Computed values

With r²SCAN, we obtain for Sr$_{6}$ScRu$_{2}$O$_{12}$ [C2/m] a nearest-neighbour bond length d(Ru–O) of 1.92 Å, a nearest-neighbour bond length d(Sc–O) of 2.04 Å and a nearest-neighbour bond length d(Sr–O) of 2.38 Å.